Formula & Symmetry & Functional & Largest thickness-shear coupling k² [%] & Largest effective transverse piezoelectric coefficient of a clamped film [C m⁻²] & Highest piezoelectric harvester figure of merit [GPa] \\
\hline
Be1 Te2 Zn1 & Pmn21, no. 31 & r2SCAN+rVV10 and r2SCAN & 0.6 & 0.13 & 0.2 \\
Ag3Ga3SiSe8 & P-4 & r2SCAN+rVV10 and r2SCAN & 3.5 & 0.28 & 0.91 \\
YBiMg2O6 & R3 & r2SCAN meta-GGA & 2.0 & 0.60 & 3.2 \\
ordered Cd0.5Zn0.5Se0.5S0.5 & P3m1, no. 156 & r2SCAN meta-GGA & 4.5 & 0.44 & 2.2 \\
LaTiSbO6 & P312 & r2SCAN meta-GGA & 0.3 & 0.42 & 0.88 \\
SiC & P63mc & r2SCAN meta-GGA & 0.0 & 0.02 & 0 \\
B1 La1 O6 W1 & P21, no. 4 & r2SCAN meta-GGA & 8.6 & 0.97 & 7.1 \\
Cr2 O6 Sn1 Sr1 & R3, no. 146 & r2SCAN+U and HSE06 & 5.0 & 0.85 & 7.2 \\
Hg2 S3 Zn1 & Cmc21, no. 36 & r2SCAN meta-GGA & 4.1 & 0.58 & 2.3 \\
ordered CuTe0.5S1.5 & Cc, no. 9 & r2SCAN meta-GGA & 5.3 & 0.48 & 1.8 \\
Mn1 Se2 Zn1 & P3m1, no. 156 & r2SCAN and PBEsol+U & 0.4 & 0.12 & 0.17 \\